Simulation summary

Compound	Symmetry	Method	Electronic permittivity	Refractive index	Birefringence	Reflectance below the gap	Electronic polarisability [Å³ per formula unit]
PbNi(SeO3)2	Cmc21	HSE06 hybrid DFT	3.89	1.97	0.113	0.107	17.0